First-principles data

When Cd3BeTe4 (I-42m) is calculated with GLLB-SC, the calculated excess of the least direct gap over the band gap in GLLB-SC is 0.00 eV.